[r2SCAN] monoclinic HgPb2Se2Te (Cm, no. 8): shear modulus (VRH average) = 14.80 GPa, polycrystalline Young's modulus (Hill) = 37.66 GPa, Poisson's ratio from the Hill-averaged bulk and shear moduli = 0.272, speed of sound (longitudinal, polycrystalline) = 2.433 km s⁻¹, transverse sound velocity vt of the polycrystalline aggregate = 1.361 km s⁻¹
[r2SCAN] trigonal Ti9SbS16 (P-3m1, no. 164) (remark: the magnetic order is undecided): net magnetic moment μ = 0.0 μB per atom
[PET-OMAD-S (machine-learned potential)] Ba4Mg4Ag4Al3Ga (R3m): atomic volume = 28 A^3/atom
[HSE06+SOC] tetragonal PtK2Br4 (P4/mmm, no. 123), conduction electrons: maximum power factor per unit relaxation time (PF/τ) at 300 K = 6.5 ×10¹⁰ W/(m K² s), maximum power factor per unit relaxation time (PF/τ) at 600 K = 19 ×10¹⁰ W/(m K² s), maximum power factor per unit relaxation time (PF/τ) at 900 K = 30 ×10¹⁰ W/(m K² s)
[r2SCAN] orthorhombic SnAgGeS4 (Imma, no. 74): Ag 4d PDOS per atom integrated over occupied states = 9.8, silver 4d band centre (filled states only, Fermi level at zero) = -4.14 eV, Sn 5s PDOS per atom integrated over occupied states = 1.2, tin 5s band centre (filled states only, Fermi level at zero) = -9.08 eV, Sn 5p PDOS per atom integrated over occupied states = 1.9, Ge 4s PDOS per atom integrated over occupied states = 1.6
[r2SCAN+rVV10] Sb4Te3 (R-3m): 1D u_rms(Sb) at 298 K = 0.120 Å, 1D u_rms(Te) at 298 K = 0.107 Å
[r2SCAN] BaAgAlSn2 (I-4m2): Fermi-level DOS projected onto Ba 5d orbitals (per eV per Ba atom) = 0.18, Fermi-level DOS projected onto Ag 4d orbitals (per eV per Ag atom) = 0.043, Fermi-level DOS projected onto Al 3p orbitals (per eV per Al atom) = 0.11, Fermi-level DOS projected onto Sn 5s orbitals (per eV per Sn atom) = 0.030, Fermi-level DOS projected onto Sn 5p orbitals (per eV per Sn atom) = 0.24
[r2SCAN] tetragonal RbCO (I4/mmm, no. 139): ab-plane effective electron mass = 0.51 m₀, me*[001] = 1.1 m₀
[r2SCAN] orthorhombic Al2Ba (Imma, no. 74): shear modulus = 33.1 GPa, E = 76.9 GPa, Poisson's ratio (μ) = 0.16, ρ = 3.89 g/cm³, K = 36.5 GPa, Ranganathan–Ostoja-Starzewski anisotropy index = 0.70
[r2SCAN+rVV10 with HSE06 band edges] R-3m La2GeI2(0001) on C2/m Ga4GeO8(20-1): VBM of La2GeI2 relative to Ga4GeO8 = 4.13 eV, CBM of La2GeI2 relative to Ga4GeO8 = 0.52 eV
[HSE06] zinc-blende CdS (F-43m), interstitial Ti: (4+/3+) transition level above the valence band = 0.30 eV, (4+/3+) transition level below the conduction band = 1.81 eV, (3+/2+) triple donor level above the valence band = 1.19 eV, (3+/2+) triple donor level below the conduction band = 0.92 eV
[r2SCAN+U] rutile NiF2: mean local plus induced spin moment per Ni atom = 2 Bohr magnetons
[HSE06] rhombohedral Ag2TlCsBr6 (R3, no. 146): calculated smallest direct gap = 1.13 eV, calculated band-gap energy (incl. SOC) = 1.04 eV, calculated min. direct gap (incl. SOC) = 1.10 eV
[r2SCAN] hexagonal InTi4C2Sb (P-6m2, no. 187): free-carrier plasma frequency = 3.82 eV, RMS Fermi velocity = 4.80 ×10⁵ m/s, product of electrical resistivity ρ and carrier mean free path λ = 16.5 ×10⁻¹⁶ Ω m², lowest plasma frequency ωp = 1.85 eV, ωp,max = 4.49 eV, product of resistivity and electron mean free path along the most favourable axis = 12.0 ×10⁻¹⁶ Ω m²
[r2SCAN] Ti2VAl (Cmcm): Bader partial charge averaged over Ti sites = 0.76 e, Bader partial charge averaged over V sites = -0.28 e, Bader partial charge averaged over Al sites = -1.23 e
[vdW-DF-cx] orthorhombic AuPdV (Pmmm, no. 47), 1/1 superlattice: near-Fermi-level density of states (DOS, window half-width ≈ 0.4 eV) = 0.834 states/eV per atom
[r2SCAN] monoclinic HfLi4GeO6 (C2, no. 5): energy above the convex hull = 47 meV/atom, cohesive energy = 5.32 eV atom⁻¹, ρ = 5.56 g/cm³, E_form (SOC) = -2.522 eV atom⁻¹
[r2SCAN] tetragonal Ga2ZrSc2 (P4/mbm, no. 127): product of resistivity and electron mean free path along the least favourable axis = 26.9 ×10⁻¹⁶ Ω m², transport spin polarization Pt = 35 %
[PBEsol+DMFT at 600 K with a fixed double counting, paramagnetic] orthorhombic CoMnNb (Imma, no. 74), double counting: fixed, kelvin: 600: energy gap from paramagnetic DMFT = 0.0 eV, DMFT quasiparticle mass enhancement m*/mb = 1.70, Sommerfeld parameter γ per f.u. in dynamical mean-field theory (DMFT) = 16.1 mJ/(mol K²), largest persistent on-site moment along one axis in the paramagnetic DMFT solution = 0.90 Bohr magnetons, largest equal-time local moment along one axis in DMFT = 2.26 Bohr magnetons
[r2SCAN] monoclinic Ga2Pd8Sb (C2/m, no. 12): absorptive part ε2 of the interband dielectric function averaged from 800 to 2500 nm = 34
[r2SCAN] monoclinic Ga3Pt2Pd5 (C2/m, no. 12): shear modulus = 57.6 GPa, E = 156 GPa, Poisson's ratio (μ) = 0.36, ρ = 12.7 g/cm³, K = 182 GPa, Ranganathan–Ostoja-Starzewski anisotropy index = 0.21
[r2SCAN] Ti4Co2Ni3 (C2/m): volume magnetization μ0M = 0.014 T, spin polarisation at the Fermi level = 38 %
[r2SCAN] Ca4AlSn3 (I4/mcm): Fermi-level DOS projected onto Ca 3d orbitals (per eV per Ca atom) = 0.081, Fermi-level DOS projected onto Al 3p orbitals (per eV per Al atom) = 0.084, Fermi-level DOS projected onto Sn 5s orbitals (per eV per Sn atom) = 0.013, Fermi-level DOS projected onto Sn 5p orbitals (per eV per Sn atom) = 0.072
[r2SCAN] tetragonal Al4Cu3Ni (P4/mmm, no. 123): heat of formation = -0.3 eV atom⁻¹
[r2SCAN+rVV10] monoclinic Y2CeNa3Se6 (C2/m, no. 12): on-site magnetic moment m_Ce = 1.01 Bohr magnetons
[HISS] trigonal Ga2Au2ScBa (P-3m1, no. 164): near-Fermi-level density of states (DOS, window half-width ≈ 0.2 eV) = 0.376 states/eV per atom, shear modulus (VRH average) = 33.93 GPa, polycrystalline Young's modulus (Hill) = 87.79 GPa, C11 = 157.3 GPa, C12 = 71.00 GPa, C13 = 23.75 GPa
[r2SCAN+U+rVV10] trigonal ZrMnI6 (P-31c, no. 163): Zr–I nearest-neighbor distance = 2.87 Å, Mn–I nearest-neighbor distance = 2.90 Å
[rVV10] ZrTiSSe3 (Cm): near-Fermi-level density of states (DOS, window half-width ≈ 0.4 eV) = 0.257 states/eV per atom
[r2SCAN] rhombohedral Nb2Ba4TeO12 (R3m, no. 160), T = 300 K: lattice contribution to the thermal conductivity parallel to a = 2.5 W/m-K, lattice thermal conductivity along [010] = 2.5 W/m-K, c-axis lattice thermal conductivity = 1.9 W/m-K
[r2SCAN] rhombohedral Al2Ga3N4P (R3m, no. 160) (remark: without LO-TO splitting): maximum zone-center phonon frequency (no LO-TO splitting) = 754 cm-1
[r2SCAN] rhombohedral GaRh4Sc3 (R-3m, no. 166): position of the reflectivity dip = 420 nm, R_min at the reflectivity dip = 35 %
[HSE06] Mg3ZnCl8 (C2): calculated band-gap energy = 6.5 eV